{"formula": "Ga3AlSbAs3", "sg": "Pm", "xc": "r2SCAN", "cell volume V (8 atoms) [Å³]": 193.9}
{"formula": "Mo5P4", "sg": "#87", "xc": "r2SCAN", "cell volume V (18 atoms) [Å³]": 281.3}
{"formula": "NaSr2Y2AsS4", "sg": "#12", "xc": "r2SCAN", "unit cell volume [Å³]": 502.0, "number of atoms in the cell": 20}
{"formula": "HgZrI2", "sg": "#160", "xc": "r²SCAN+rVV10", "volume of the unit cell (hexagonal axes, 12 atoms) [Å³]": 396.1}
{"formula": "Sr2CaF6", "sg": "#71", "xc": "SevenNet-l3i5 (machine-learned potential)", "cell volume V (Z = 2) [Å³]": 284.6, "volume per atom [Å³]": 15.81}
{"formula": "Mn5Si3", "sg": "P63/mcm", "xc": "LDA", "volume of the conventional unit cell (16 atoms) [Å³]": 168.5}
{"formula": "CeAu2In", "sg": "Fm-3m", "xc": "SevenNet-0 (machine-learned potential)", "unit-cell volume [Å³]": 363.2, "number of formula units Z": 4, "volume per atom [Å³]": 22.70}
{"formula": "CsIrSe2", "sg": "#166", "xc": "r2SCAN", "unit cell volume (hexagonal axes, 12 atoms) [Å³]": 306.0}
{"formula": "Ac2OH4", "sg": "#166", "xc": "HSE06", "unit-cell volume (hexagonal axes, 21 atoms) [Å³]": 290.0, "volume per atom [Å³]": 13.81}
{"formula": "SiTe3S", "sg": "#8", "xc": "rev-vdW-DF2", "unit cell volume [Å³]": 557.7, "number of atoms in the cell": 20}
{"formula": "Li3Ru2IrAl6", "sg": "#164", "xc": "r2SCAN", "cell volume V [Å³]": 161.5, "number of formula units Z": 1}
{"formula": "Sr6N3HI2", "sg": "P-3m1", "xc": "r²SCAN+rVV10", "volume of the unit cell [Å³]": 290.0, "number of formula units Z": 1}
{"formula": "FrVN2", "sg": "#227", "xc": "r2SCAN", "conventional cell volume [Å³]": 587.2, "number of formula units Z": 8}
{"formula": "NaTbO2", "sg": "I41/amd", "xc": "r2SCAN", "unit cell volume (Z = 4) [Å³]": 220.2, "volume per atom [Å³]": 13.76}
{"formula": "Ba2CaSb2", "sg": "#62", "xc": "r²SCAN+rVV10", "conventional cell volume [Å³]": 762.4, "number of formula units Z": 4}
{"formula": "Ta2VP3", "sg": "P-6", "xc": "vdW-DF-cx", "conventional cell volume [Å³]": 101.2, "number of atoms in the cell": 6, "volume per atom [Å³]": 16.86}